First-principles data

HSE06 with spin–orbit coupling gives conduction electrons in SnZnAsP (Cc, no. 9) a max. power factor/τ (Seebeck magnitude ≥ 100 μV/K, T = 300 K) of 1.1 ×10¹⁰ W/(m K² s).
HSE06 with spin–orbit coupling predicts that holes in La3GaO6 (Cmc21) has a max. power factor/τ (T = 300 K) of 8.8 ×10¹⁰ W/(m K² s), a max. power factor/τ (T = 600 K) of 12 ×10¹⁰ W/(m K² s) and a max. power factor/τ (T = 900 K) of 13 ×10¹⁰ W/(m K² s).